Computed values

Crystal	Space group	Method	Result
ordered Sc0.8In0.2N	R-3m	DFT-r2SCAN	unit cell volume (hexagonal axes, 120 atoms) 1394 Å³; volume per atom 11.62 Å³
Ge5Si	C2/m	DFT-PBEsol	unit-cell volume 534.6 Å³; number of atoms in the cell 24
body-centered cubic Li	-	DFT-PBEsol	conventional cell volume (2 atoms) 40.28 Å³
TaPd2Al	P4/mmm	DFT (LDA)	cell volume 58.08 Å³; number of atoms in the cell 4
Ba2(CN2)Cl2	C2/m	DFT-r2SCAN	volume of the unit cell 349.0 Å³; number of atoms in the cell 14; volume per atom 24.93 Å³
Fe2LuLaO6	R32	PET-OMat-S (machine-learned potential)	unit cell volume (hexagonal axes) 358.7 Å³; number of atoms in the cell 30; volume per atom 11.96 Å³
Ba2SrIn2As4	C2/m	PET-OMat-S (machine-learned potential)	volume of the conventional unit cell 560.3 Å³; number of atoms in the cell 18
Na2AgCu3O6	C2/m	r2SCAN+U	volume of the unit cell 278.2 Å³; number of atoms in the cell 24
CoNiSi4	R-3m	DFT (LDA)	unit cell volume (hexagonal axes) 221.9 Å³; number of formula units Z 3
B1 RbBr	-	PET-OMATPES (a learned potential that was trained on r2SCAN), at its own relaxed structure and not DFT's	conventional cell volume 332.4 Å³; number of atoms in the cell 8
HP-Bi2O3	-	DFT-PBEsol	unit cell volume 307.9 Å³; number of formula units Z 4
Sc4S5Se	C2/m	DFT-r2SCAN	cell volume 443.8 Å³; number of atoms in the cell 20
Al2SiSe	Pna2_1	DFT-HSE06	volume of the unit cell 374.9 Å³; number of formula units Z 4
Pd13Y3Sb2	P4/mmm	DFT-r2SCAN	unit cell volume 320.9 Å³; number of formula units Z 1
SnScSbS5	P2_1/m	r2SCAN+rVV10	volume of the conventional unit cell (32 atoms) 766.4 Å³; volume per atom 23.95 Å³
Cu4Gd4Cs2S9	C2/m	DFT-r2SCAN	cell volume V 875.9 Å³; number of formula units Z 2
Pt4InGe3	Cmc21	DFT-r2SCAN	unit cell volume 546.9 Å³; number of atoms in the cell 32
hcp Ba	P63/mmc	DFT-r2SCAN	unit cell volume (2 atoms) 132.3 Å³
Y2TaNbO8	C2	SevenNet-l3i5 (machine-learned potential)	unit cell volume 305.2 Å³; number of formula units Z 2
BaCs2F4	I4/mmm	vdW-DF-cx	cell volume V 377.4 Å³; number of atoms in the cell 14; volume per atom 26.96 Å³
CuSe	P6_3mc	DFT-PBEsol	unit cell volume 78.61 Å³; number of atoms in the cell 4
Ag2Pt3	C2/m	PET-MAD-S 1.6 (machine-learned potential)	unit cell volume (10 atoms) 161.1 Å³
HfNb14O33	P-4m2	DFT-r2SCAN	cell volume V (48 atoms) 630.2 Å³
SrYMgTaO6	Pc	DFT-r2SCAN	unit cell volume (Z = 2) 244.4 Å³
V2Ni	Fm-3m	PET-OMat-S (machine-learned potential)	unit cell volume (Z = 4) 174.2 Å³
Ba3SiO	R-3c	r2SCAN+rVV10	cell volume V (hexagonal axes) 909.0 Å³; number of atoms in the cell 30; volume per atom 30.30 Å³
In2CoNiSb2	R3m	DFT-HSE06	unit cell volume (hexagonal axes, Z = 3) 348.8 Å³; volume per atom 19.38 Å³
ZrYB4	Immm	mBEEF	volume of the unit cell 132.3 Å³; number of formula units Z 2
stannite SnZnAg2Te4	-	BEEF-vdW	unit cell volume 546.6 Å³; number of formula units Z 2; volume per atom 34.17 Å³
WBa2P3	P-1	DFT-r2SCAN	unit cell volume (Z = 2) 352.0 Å³
TlNa2PSe4	I-42m	MACE-MPA-0 (machine-learned potential)	unit cell volume 481.4 Å³; number of formula units Z 2
BiTi2O	Cmcm	DFT-r2SCAN	volume of the conventional unit cell 285.1 Å³; number of formula units Z 4; volume per atom 17.82 Å³